Calculated properties

Calculations on tetragonal Pt₄Zn₃In [I4/mmm] with r2SCAN meta-GGA yield an average Bader volume per Pt atom of 18.8 Å3, an average Bader volume per Zn atom of 10.4 Å3 and an average Bader volume per In atom of 13.6 Å3.

Calculations on the tetragonal RuNi₄ (1 1 0) surface [I4/m] (4.0 Å thin film) with r2SCAN meta-GGA yield a mean nearest-neighbour distance of 2.402 Å, a separation of the film's two opposite outermost atomic planes of 2.997 Å and a minimum distance between any two atoms of 2.398 Å.